Compound; Symmetry; Method; Result
MnFe3Co; Cm; MACE-MPA-0 (machine-learned potential); "cell volume V 109.3 Å³; number of atoms in the cell 10; volume per atom 10.93 Å³"
TlCoO2; I-42d; r2SCAN+rVV10; "conventional cell volume 243.7 Å³; number of atoms in the cell 16"
Sr2Ir3Ga; P6_3/mmc; r²SCAN; unit cell volume (12 atoms) 230.5 Å³
ZrGeO4; P4/mmm; PBEsol; conventional cell volume (Z = 1) 60.53 Å³
Sr3Mn2AmO8; Amm2; r2SCAN+U; "unit-cell volume 365.1 Å³; number of atoms in the cell 28; volume per atom 13.04 Å³"
wurtzite CuCl; P63mc; PBE; "cell volume 80.52 Å³; number of formula units Z 2; volume per atom 20.13 Å³"
ThSiO4; I4_1/amd; r2SCAN+D3(BJ)-ATM; "conventional cell volume 322.0 Å³; number of atoms in the cell 24; volume per atom 13.42 Å³"
Mn3B; Pnma; r²SCAN; volume of the unit cell (16 atoms) 172.8 Å³
TiSiC2; P-4m2; MACE-MPA-0 (machine-learned potential); "unit cell volume 46.24 Å³; number of formula units Z 1"
ZrNbGe2S8; Immm; MACE-MPA-0 (machine-learned potential); "cell volume V 506.1 Å³; number of formula units Z 2"
Zr6RuIn2; P-62m; OFR2; volume of the unit cell (Z = 1) 193.1 Å³
HgZn2S2Te; P3m1; PET-MAD-S 1.6 (machine-learned potential); "volume of the unit cell 293.8 Å³; number of atoms in the cell 12; volume per atom 24.48 Å³"